{"formula": "InGa5Al4P6Sb4", "sg": "C2", "xc": "DFT (r2SCAN)", "cell volume [Å³]": 965.5, "number of atoms in the cell": 40}
{"formula": "C2Hf4OS", "sg": "C2/m", "xc": "DFT (r2SCAN)", "unit-cell volume [Å³]": 215.9, "number of atoms in the cell": 16}